DFT results

Task: estimate the HSE06 with spin–orbit coupling result for n-type carriers in AgGaSiO4 (I-4).
Answer: Seebeck coefficient at 600 K and a carrier concentration of 1e+18 cm⁻³ -469 μV K⁻¹, Seebeck coefficient at 600 K and a carrier concentration of 1e+19 cm⁻³ -274 μV K⁻¹ and Seebeck coefficient at 600 K and a carrier concentration of 1e+20 cm⁻³ -107 μV K⁻¹

Task: estimate the r²SCAN+U result for CoTa2O6 (P42/mnm).
Answer: root-mean-square displacement of Co along one axis at 0 K 0.041 angstrom, root-mean-square displacement of Ta along one axis at 0 K 0.030 angstrom and root-mean-square displacement of O along one axis at 0 K 0.054 angstrom